DFT results

MnCr2F8 (space group I-42m) was studied in r2SCAN+U, where its effective hole mass parallel to the ab plane equals 5.7 m₀ and its hole eff. mass (c direction) equals 32 m₀.

KNaReCl6 (space group P-31c) was studied in r2SCAN+rVV10, where its effective hole mass parallel to the ab plane equals 7.2 m₀ and its hole eff. mass (c direction) equals 16 m₀.

RbBa₂MnCl₈ (space group P1̄, triclinic) was studied in r2SCAN+U+rVV10, where its mh* (2° from b) equals 1.6 m₀, its hole mass 10° off [101̄] equals 27 m₀ and its hole mass 28° off [111] equals 29 m₀.

Within r2SCAN, La₂YTaO₇ (space group Cmcm, orthorhombic) is found to have a hole effective mass along the a axis of 1.4 m₀, a mh* (∥ b) of 3.7 m₀ and a hole eff. mass (c direction) of 6.9 m₀.

GeO₂ (space group C2, monoclinic) was studied in r2SCAN, where its hole mass 2° off the c-axis equals 2.3 m₀, its hole eff. mass (2° from bc-plane normal) equals 18 m₀ and its mh* (∥ b) equals 21 m₀.

CaMgF₄ (space group P4/nbm, tetragonal) was studied in r2SCAN, where its effective hole mass parallel to the ab plane equals 12 m₀ and its hole eff. mass (c direction) equals 10 m₀.

Within r2SCAN, K4La3BiO8 (space group R-3m) is found to have an effective hole mass parallel to the ab plane of 1.4 m₀ and a hole eff. mass (c direction) of 17 m₀.

Within r2SCAN, BaBi₂F₈ (space group C2/m, monoclinic) is found to have a hole mass 24° off the c-axis of 1.2 m₀, a m*h (∥ [101]) of 2.0 m₀ and a mh* (∥ b) of 3.0 m₀.

NaTlNpTe₃ (space group P2₁/m, monoclinic) was studied in r2SCAN+rVV10, where its hole effective mass at 3° from the a axis equals 0.56 m₀, its mh* (∥ b) equals 1.4 m₀ and its hole effective mass at 3° from the c* axis equals 9.8 m₀.

Within r2SCAN+rVV10, Cs₂Gd₂TeS₃ (space group P3m1, trigonal) is found to have an effective hole mass parallel to the ab plane of 0.57 m₀.

SrP₂O₆ (space group C2/c, monoclinic) was studied in r2SCAN, where its hole effective mass at 3° from the a axis equals 3.2 m₀, its hole effective mass at 3° from the c* axis equals 8.6 m₀ and its mh* (∥ b) equals 40 m₀.

ZnCoO₃ (space group P1̄, triclinic) was studied in r2SCAN+U, where its hole mass 14° off [110] equals 1.4 m₀, its hole mass 20° off [11̄1] equals 2.6 m₀ and its hole mass 16° off [111] equals 6.6 m₀.